Calculated properties

At the r²SCAN level, Cr4AlCoS8 (space group F-43m) shows a VBM-referenced center of mass of the occupied S 3p partial DOS of -4.15 eV. At the r²SCAN level, Ga2ZnSe3S (space group P1) (evaluated at temperature T = 300 K) shows a κL along a in a single 100 nm grain of 3.9 W m-1 K-1, an intragranular κ_lat along the b axis (grain size 100 nm) of 4.0 W m-1 K-1 and an intragrain lattice thermal conductivity along c for a grain size of 100 nm of 5.0 W m-1 K-1. At the r²SCAN level, Pd8LaCaB2 (space group P6/mmm) shows a spectral reflectance R(λ) at 450 nm of 56 %, a spectral reflectance R(λ) at 550 nm of 57 %, a spectral reflectance R(λ) at 633 nm of 58 % and a spectral reflectance R(λ) at 650 nm of 57 %. At the MS1 level, GaAuPd2Sc4 (space group R-3m) (remark: doubtful: it includes the strain energy of another functional's geometry) shows a formation enthalpy of -0.9 eV/atom. According to r²SCAN, SnPt2 (001) (space group I4/mmm) has a surface energy σ of 1.2 J/m². At the GGA-PBEsol level, Ba2PBr (space group R-3m) (at the lattice parameters of Ba2PCl) shows a lowest optical-branch frequency at the BZ center (negative for an imaginary mode) of 82.40 cm-1. At the r2SCAN+rVV10 level, ordered FeSe1.5S0.5 (10-1) (space group P21) (NSP calculation) shows a surface energy σ of 1.5 J/m². According to r²SCAN, Ba7Ga(BO3)6 (space group R-3) has a root-mean-square displacement of Ba along one axis at 0 K of 0.040 Å, a root-mean-square displacement of Ga along one axis at 0 K of 0.040 Å, a root-mean-square displacement of B along one axis at 0 K of 0.055 Å and a root-mean-square displacement of O along one axis at 0 K of 0.063 Å. At the DD-RSH-CAM level, a Sc atom occupying an Al lattice site (ScAl) in wurtzite AlN shows a (+/0) donor level above the valence band of 0.41 eV, a (+/0) donor level below the conduction band of 6.06 eV, a (0/−) acceptor level above the valence band of 6.41 eV and a (0/−) acceptor level below the conduction band of 0.06 eV. At the HSE level, HfAsSe (space group Immm) shows a calculated bandgap of 0.0 eV. According to r²SCAN, AgZnInS3 (space group Cm) (remark: without LO-TO splitting) has a highest phonon wavenumber at q = 0 (without LO–TO splitting) of 349 cm-1. According to HSE, Cu5LiBr6 (space group P3m1) has a calculated bandgap of 2.8 eV. At the vdW-DF3-opt1 level, CdAuRbS2 (001) (space group Pcca) (7.0 Å thick film) shows an E_vac − E_CBM of 3.0 eV. At the r2SCAN+rVV10 level, Ba4GeSI2 (space group P2/m) shows a dNN(Ba–Ge) of 3.18 Å, a dNN(Ba–S) of 3.22 Å and a dNN(Ba–I) of 3.65 Å. According to r2SCAN+SOC, electrons in KSr4B3O9 (space group Ama2) has a thermopower S with 1e+18 carriers/cm³ at 900 K of -550 uV/K, a thermopower S with 1e+19 carriers/cm³ at 900 K of -354 uV/K and a thermopower S with 1e+20 carriers/cm³ at 900 K of -169 uV/K. According to BEEF-vdW, Zr2LaCd3 (space group P4/mmm) has a lowest optical-branch frequency at the BZ center (negative for an imaginary mode) of 59.87 cm-1.